DFT results

LiSr3In2 (space group P-3m1) | r2SCAN meta-GGA | unit cell volume: 410.8 Å³ | number of atoms in the cell: 12
SrAg2PbCl6 (space group R-3) | HSE06 hybrid DFT | unit cell volume (hexagonal axes, Z = 3): 902.3 Å³
PtPd3Ni2Si3 (space group Amm2) | DFT (PBE) | unit cell volume (Z = 2): 243.5 Å³ | volume per atom: 13.53 Å³
Sr2SnRuO6 (space group I4/m) | vdW-DF | unit cell volume (20 atoms): 276.8 Å³ | volume per atom: 13.84 Å³
Ba4SrCa5 (space group P4/mmm) | r2SCAN meta-GGA | unit cell volume (10 atoms): 535.9 Å³
PdSn4 (space group Ccce) | DFT (PBE) | unit cell volume: 498.1 Å³ | number of formula units Z: 4
K2MoO3F2 (space group Pna21) | r2SCAN meta-GGA | unit cell volume (Z = 4): 491.8 Å³ | volume per atom: 15.37 Å³
Mg3AgGa4 (space group Immm) | r2SCAN meta-GGA | unit cell volume (Z = 2): 301.0 Å³ | volume per atom: 18.81 Å³